Calculations on lanthanum oxytelluride (#139) with HSEsol yield a net magnetic moment of 0.00 μB/formula unit. Calculations on MnFe4Pt3Pd4 (Pmmm) with optB88-vdW (remark: not the ground state) yield a net magnetic moment per f.u. of 18.31 Bohr magnetons. Calculations on VCrSi₄ (#3) with DFT-PBE yield a net moment of 0.01 μB/formula unit. Calculations on Fe₂OCl₄ (#12) with r²SCAN+U+rVV10 yield a total magnetic moment of 0.00 μB per formula unit. With DFT (r2SCAN), we obtain for SrMoN₂ (#129) a magnetic moment of 0.00 μB/formula unit. With DFT (LDA), we obtain for Au₄MnTe₄ (#121) (remark: another spin order may be lower) a magnetic moment of 3.86 μB/formula unit. With r²SCAN+rVV10, we obtain for VWSe₂Cl₂ (#156) a total spin moment per formula unit of 0.00 μB. With r²SCAN+rVV10, we obtain for YZr₅N₆ (#12) a magnetic moment per formula unit of 0.00 μB.